First-principles data

Crystal & Space group & Method & Remark & Result \\
\hline
hexagonal Hf$_{5}$NiSb$_{3}$ & P6$_{3}$/mcm, No. 193 & r2SCAN+rVV10 & - & unit-cell volume 355.1 Å³; number of formula units Z 2; volume per atom 19.73 Å³ \\
hexagonal WTaTiC$_{3}$ & P-6, No. 174 & PET-OMat-S (machine-learned potential) & - & unit-cell volume (6 atoms) 65.61 Å³ \\
Re & P63/mmc & EAM (force field) & - & unit-cell volume (4 atoms) 59.00 Å³; volume per atom 14.75 Å³ \\
rhombohedral Fe$_{8}$Sn & R-3, No. 148 & r²SCAN & - & unit-cell volume (hexagonal axes) 340.7 Å³; number of formula units Z 3 \\
orthorhombic BaPb$_{6}$ & Cmcm, No. 63 & PET-OMAD-S (machine-learned potential) & - & unit-cell volume (28 atoms) 1004 Å³; volume per atom 35.87 Å³ \\
triclinic Fe$_{4}$SbAs$_{3}$S$_{4}$ & P1, No. 1 & PBEsol & - & unit-cell volume 173.3 Å³; number of formula units Z 1 \\
orthorhombic NaCaCu$_{2}$O$_{4}$ & Amm2, No. 38 & r2SCAN+rVV10 & - & unit-cell volume 192.6 Å³; number of atoms in the cell 16 \\
monoclinic Y$_{4}$Ir$_{2}$In$_{5}$ & P2/m, No. 10 & r²SCAN & - & unit-cell volume 267.3 Å³; number of atoms in the cell 11 \\
hexagonal LaIr$_{3}$Cu$_{2}$ & P6/mmm, No. 191 & MACE-MPA-0 (machine-learned potential) & - & unit-cell volume (6 atoms) 103.6 Å³; volume per atom 17.26 Å³ \\
rhombohedral KLaS$_{2}$ & R-3m, No. 166 & PBEsol & - & unit-cell volume (hexagonal axes, Z = 3) 338.1 Å³ \\
trigonal FeMoPBi & P3m1, No. 156 & MACE-MPA-0 (machine-learned potential) & - & unit-cell volume (Z = 1) 66.95 Å³; volume per atom 16.74 Å³ \\
rhombohedral C$_{6}$H$_{18}$B$_{3}$Cl$_{6}$N$_{3}$Pb$_{3}$ & R3c, No. 161 & SevenNet-0+D3(BJ) (machine-learned potential) & - & unit-cell volume (hexagonal axes, 234 atoms) 3163 Å³ \\
cubic SrLaAgSn & F-43m, No. 216 & HSE06 & - & unit-cell volume 488.3 Å³; number of atoms in the cell 16 \\
rhombohedral In$_{3}$AlTe$_{6}$ & R3, No. 146 & HSE12s+SOC & - & unit-cell volume (hexagonal axes) 923.8 Å³; number of atoms in the cell 30 \\
wurtzite MgTe & - & PBEsol & - & unit-cell volume 133.4 Å³; number of atoms in the cell 4 \\
AcGaN & R-3m & r²SCAN & - & unit-cell volume (hexagonal axes, Z = 6) 380.5 Å³ \\
TiNb2Sn & P42/mmc & HSE06 & - & unit-cell volume 145.6 Å³; number of atoms in the cell 8 \\
scheelite-type LuVO$_{4}$ & - & r²SCAN & - & unit-cell volume 273.2 Å³; number of formula units Z 4 \\
orthorhombic Zr$_{2}$O & Pnnm, No. 58 & SevenNet-0 (machine-learned potential) & doubtful: it relaxed to a cell whose proportions differ from the given one's by over 8% & unit-cell volume (6 atoms) 98.51 Å³ \\
Cs2RbSbO3 & P213 & r²SCAN & - & unit-cell volume (Z = 4) 730.2 Å³ \\
tetragonal SrReGe & P4/nmm, No. 129 & PBEsol & doubtful & unit-cell volume (6 atoms) 144.8 Å³ \\
Ba4MgIn & P4/mmm & N12 & - & unit-cell volume (6 atoms) 284.1 Å³ \\
monoclinic VPd$_{2}$NiGe$_{2}$ & P2$_{1}$/m, No. 11 & r²SCAN & - & unit-cell volume (Z = 2) 169.0 Å³ \\
rhombohedral Rb$_{4}$Au$_{7}$Sn$_{2}$ & R-3m, No. 166 & PET-OMAD-S (machine-learned potential) & - & unit-cell volume (hexagonal axes, 39 atoms) 1157 Å³ \\